{"formula": "InScMgSiO6", "sg": "R3", "xc": "HSE06", "atomic volume [A^3/atom]": 10.2}
{"formula": "ZnAuPt2Ba4", "sg": "P-6m2", "xc": "PBEsol", "atomic volume [A^3/atom]": 37.3}